Simulation summary

formula; space group; system; method; remark; result
rhombohedral Cu7 La3 Zn2; R-3m, rhombohedral; -; r²SCAN; -; bulk modulus 82 GPa
tetragonal Hf1 Mo2 O6; P42/mnm, tetragonal; -; r²SCAN; -; computed band gap 0.00 eV
MnIr3Al2; P-3m1; (10-10) surface, 7.3 Å film; optB88-vdW; -; computed band gap 0.00 eV
tetragonal lead(II) zirconate (PbZrO3); P4mm, tetragonal; -; r²SCAN; signs depend on the cell's orientation; "second-harmonic coefficient (d31) -6.06 pm/V; second-harmonic coefficient (d33) -0.88 pm/V"